Computed values

PET-OMat-S (machine-learned potential) gives Ta2MnIn (#123) a C44 of 60.64 GPa, a Voigt-Reuss-Hill Poisson ratio ν_VRH of 0.343, a longitudinal sound velocity v_l (polycrystalline) of 4.221 km/s, a shear sound speed (polycrystalline) of 2.064 km/s and a Debye temperature (elastic) of 267.1 K.
MACE-MPA-0 (machine-learned potential) predicts that MnPd2Ga (#139) has a C44 of 76.80 GPa, a Voigt-Reuss-Hill Poisson ratio ν_VRH of 0.361, a longitudinal sound velocity v_l (polycrystalline) of 4.636 km/s, a shear sound speed (polycrystalline) of 2.163 km/s and a Debye temperature (elastic) of 294.4 K.